First-principles data

trigonal NaScTe2 in P-3m1
functional: PET-OMAD-S (machine-learned potential)
stiffness matrix element C44: 18.29 GPa
ν (Hill average): 0.250
longitudinal sound velocity v_l (polycrystalline): 3.580 km s⁻¹
polycrystalline shear wave velocity: 2.068 km s⁻¹
θ_D from elastic constants: 224.8 K

hexagonal SnTa3S6 in P6_3/mcm
functional: DFT-r2SCAN
L* value: 65
color coordinate a*: 3
CIE 1976 b* coordinate: -1
chroma C*: 4

monoclinic CaCuAs2O7 in P2_1/c
functional: DFT-r2SCAN
bulk elastic modulus: 82 GPa

triclinic ZnInGaTe3S in P1
functional: DFT-HSE06
theoretical lowest direct bandgap: 1.93 eV
theoretical band gap in the presence of spin-orbit coupling: 1.70 eV
theoretical minimum vertical band gap in the presence of SOC: 1.72 eV

USiSe in I4/mmm, (100) surface, 7.7 Å film
functional: DFT (LDA)
work function φ: 4.2 eV

monoclinic LiZnH3 in P2_1/m
functional: r2SCAN+rVV10 shifted to the HSE06 gap
refractive index at 589 nm at 21° to the c axis: 1.91
refractive index at 589 nm in a direction 14° from the a axis: 1.97
real part of the refractive index for E ∥ b at 589 nm: 2.08

Fr2PdAs2 in Cmcm
functional: DFT-HSE06
theoretical lowest direct bandgap: 1.81 eV
theoretical band gap in the presence of spin-orbit coupling: 1.34 eV
theoretical minimum vertical band gap in the presence of SOC: 1.80 eV

triclinic AuPuO5 in P-1
functional: DFT-r2SCAN
energy above hull (E_hull): 184 meV/atom
cohesion energy: 4.39 eV atom⁻¹
volumetric mass density: 8.44 g/cc
ΔH_f (incl. SOC): -1.513 eV atom⁻¹

Ag2HgSnTe4 in I-4
functional: Meep, on r2SCAN with the gap of HSE06
wire grid polarizer contrast ratio at 365 nm: 16.5 dB
WGP transmission T (λ = 365 nm): 71 %

Zn3GaAlSe6 in R3, Si on Al's site, in the growth that favours it most
functional: r2SCAN with HSE06 band edges
charge-state +1 formation energy (E_F at the VB maximum): -0.63 eV
charge-state -1 formation energy (E_F at the VB maximum): 3.77 eV

Ge2Sn2S3Se in Pm
functional: SOGGA
volume: 22 Å^3/atom

tetragonal ScFeCo2C in P4/mmm, substitutional nickel on the cobalt site (Ni_Co), 1 of 12 replaced
functional: DFT-r2SCAN
remark: doubtful
near-Fermi-level density of states (DOS, window half-width ≈ 0.4 eV): 0.495 states/eV per atom
spin polarisation near the Fermi level: -12.82 %
net spin magnetic moment per cell: 9.104 μ_B
highest spin magnetic moment among all atomic sites: 1.744 μ_B

PbRhPuO6 in P-31c
functional: DFT-r2SCAN
theoretical band gap: 0.8 eV

triclinic C8H26Al2N4 in P-1, -1% (001) biaxial strain
functional: r2SCANh
theoretical band gap: 4.8 eV

hexagonal BSCl in P6_3mc, temperature: 300, grain: 20
functional: r2SCAN+rVV10
κ_L along the highest-κ direction at room temperature (r2SCAN, BTE): 48.47 W m-1 K-1
r2SCAN-BTE orientationally averaged lattice thermal conductivity at room temperature in the isotopically pure limit: 36.41 W m-1 K-1
four-phonon contribution to the total scattering rate of heat-carrying phonons at room temperature (BTE, r2SCAN): 8.0 %
phonon MFP at 50% of cumulative κ_L at room temperature from the Boltzmann transport equation with r2SCAN: 37.8 nm
BTE-calculated LTC along the a axis at room temperature using r2SCAN: 48.47 W m-1 K-1
lattice thermal conductivity along the b axis at room temperature (BTE, r2SCAN): 48.47 W m-1 K-1

orthorhombic CaRh2B2 in Fddd, 600 K
functional: DFT-r2SCAN
frequency ω at which the normalized cumulative κ_L reaches 50%: 79 1/cm
frequency ω at which the normalized cumulative κ_L reaches 90%: 188 1/cm